Simulation summary

1. amorphous In55Sn29Ga9Zn7 oxide: r²SCAN with HSE06's shift (remark: a learned potential made the glass) refractive index at 633 nm 2.107
2. amorphous Zn0.4Sn0.23Al0.21In0.16O1.415: r²SCAN with HSE06's shift (remark: a learned potential made the glass) refractive index at 633 nm 1.977
3. amorphous In0.68Sn0.32O1.66: r²SCAN with HSE06's shift (remark: a learned potential made the glass) refractive index at 633 nm 2.131
4. amorphous In0.62Zn0.24Al0.09Ga0.05O1.38: r²SCAN with HSE06's shift (remark: a learned potential made the glass) refractive index at 633 nm 2.083
5. amorphous Ga65Al29Sn6 oxide: r²SCAN with HSE06's shift (remark: a learned potential made the glass) refractive index at 633 nm 1.853
6. amorphous Si–C (76 at.% Si and 24 at.% C, 2.525 g/cm3): r²SCAN with HSE06's shift (remark: a learned potential made the glass; this method failed a lab check: refractive index) refractive index at 633 nm 3.936
7. amorphous In0.28Hf0.27Sn0.24Al0.21O1.755: r²SCAN with HSE06's shift (remark: a learned potential made the glass) refractive index at 633 nm 2.000
8. amorphous In32Zn30Ga22Ge16 oxide: r²SCAN with HSE06's shift (remark: a learned potential made the glass) refractive index at 633 nm 1.989